At the r2SCAN level, CsRbCa2P2 (#99) shows a unit cell volume of 204.4 Å³ and a number of formula units Z of 1.
According to PBEsol, Eu3InO (#221) has a unit cell volume (Z = 1) of 120.1 Å³.
At the HSE06 level, rhombohedral LaGaO3 (R-3c) shows a unit cell volume (hexagonal axes, Z = 6) of 352.5 Å³.
At the AM05 level, cubic PbZrO3 (#221) shows a unit cell volume (Z = 1) of 70.96 Å³.
According to r2SCAN, Sr3LaAgMn2O9 (#150) has a unit cell volume of 633.6 Å³ and a number of atoms in the cell of 48.
According to HSE06, Cs4Sn2Ge7 (Fmm2) has a unit cell volume of 2049 Å³ and a number of formula units Z of 4.
According to r2SCAN, Y3SbO7 (Cmcm) has a unit cell volume (Z = 4) of 581.2 Å³ and a volume per atom of 13.21 Å³.
According to r²SCAN+rVV10, V6NiGa (#200) has a unit cell volume (Z = 1) of 102.7 Å³.
At the r²SCAN+rVV10 level, Pb2SiS4 (#14) shows a unit cell volume (Z = 4) of 698.3 Å³.
At the r2SCAN level, double perovskite Ba2DyTaO6 (#87) shows a unit cell volume (20 atoms) of 301.8 Å³.
At the PBEsol level, SrGe2O5 (#2) shows a unit cell volume (Z = 2) of 191.9 Å³.
According to PBEsol, Cs2PbCl6 (#225) has a unit cell volume (36 atoms) of 1131 Å³.